Computed values

Calculations on the ZrAsTe(011) surface (Immm, orthorhombic) with r2SCAN+rVV10 yield a WF of 5.12 eV. Calculations on the (0001) surface of ScIr3B4 (P63/m) (ending in half a plane of B over ScIr3B3) with r2SCAN yield a WF of 4.84 eV. With r2SCAN, we obtain for the (001) surface of ZrReSi (Pnma) a WF of 3.89 eV. Calculations on a 2D sheet of HfTe (P4/nmm, tetragonal) (1 layer) with r2SCAN+D3(BJ) yield a WF of 3.36 eV.